Calculated properties

Task: estimate the r²SCAN result for amorphous Tb0.6Si0.4O1.7 on GaN (remark: a learned potential made the glass).
Answer: insulator density 5.755 g/cm³ and insulator's optical permittivity 3.105

Task: estimate the r²SCAN result for amorphous Sc2Si2O7 on GaN (remark: a learned potential made the glass).
Answer: insulator density 2.704 g/cm³ and insulator's optical permittivity 2.813